Simulation summary

crystal; symmetry; functional; result
monoclinic Bi2TeO6; P21/c; r2SCAN; "mean onsite force constant of the bismuth atoms 214 N/m; mean onsite force constant of the tellurium atoms 734 N/m; mean onsite force constant of the oxygen atoms 204 N/m"
hR24-WB3; R-3m; r2SCAN; "mean onsite force constant of the tungsten atoms 394 N/m; mean onsite force constant of the boron atoms 319 N/m"
CuAu-ordered CuAlSe2; P-4m2; r²SCAN+rVV10; "mean onsite force constant of the copper atoms 60 N/m; mean onsite force constant of the aluminum atoms 144 N/m; mean onsite force constant of the selenium atoms 127 N/m"
Sm2O2Te; I4/mmm; r2SCAN; "mean onsite force constant of the samarium atoms 201 N/m; mean onsite force constant of the oxygen atoms 175 N/m; mean onsite force constant of the tellurium atoms 58 N/m"
orthorhombic Sc3NiC4; Immm; r2SCAN; "mean onsite force constant of the scandium atoms 211 N/m; mean onsite force constant of the nickel atoms 209 N/m; mean onsite force constant of the carbon atoms 253 N/m"
hexagonal Ti5Si3; P63/mcm; r2SCAN; "mean onsite force constant of the titanium atoms 180 N/m; mean onsite force constant of the silicon atoms 179 N/m"
MnTiO3-II; -; r²SCAN+U; "mean onsite force constant of the manganese atoms 139 N/m; mean onsite force constant of the titanium atoms 350 N/m; mean onsite force constant of the oxygen atoms 190 N/m"
triclinic Ge2B2O5; P1; r2SCAN; "mean onsite force constant of the germanium atoms 174 N/m; mean onsite force constant of the boron atoms 545 N/m; mean onsite force constant of the oxygen atoms 342 N/m"